ordered In₀.₂Ga₀.₈P(100) surface (I4̄m2) (slab thickness = 5.9 Å) was studied in HSE, where its theoretical direct gap E_g,dir equals 1.403 eV.

N_S in Mg₂SnS₄ (Pnma) (4c position, (x, y, z) = (0.41, 0.25, 0.3), growth chemical potentials minimizing the defect's E_form) was studied in r2SCAN with HSE06 band edges, where its ΔH_f (E_F = E_VBM + E_g/2) equals 2.76 eV.

YCu₂Sn₂ (P2₁/m) was studied in r²SCAN, where its principal EFG component V_zz at the Y site equals 2.29 ×10²¹ V/m² and its Y-site field-gradient asymmetry parameter equals 0.34.

InTeSe₃ (P2₁/m) was studied in r2SCAN+SOC (remark: The undoped crystal's own electrons and holes change the coefficient by 10 μV/K or more up to 10²¹ per cm³ at 300 K, up to 10²¹ at 600 K and up to 10²¹ at 900 K, and the second set's often at heavier doping and lower temperature too. Those values hang on the overlap, and on giving electrons and holes the same relaxation time. r2SCAN can close a real gap. HSE06 gives these bands no gap), where its undoped Seebeck coefficient along the best-conducting direction at 300 K equals 0 μV/K, its undoped Seebeck coefficient along the best-conducting direction at 600 K equals 2 μV/K, its undoped Seebeck coefficient along the best-conducting direction at 900 K equals 2 μV/K, its undoped Seebeck coefficient along the second-best conducting direction at 300 K equals 7 μV/K, its undoped Seebeck coefficient along the second-best conducting direction at 600 K equals 19 μV/K and its undoped Seebeck coefficient along the second-best conducting direction at 900 K equals 32 μV/K.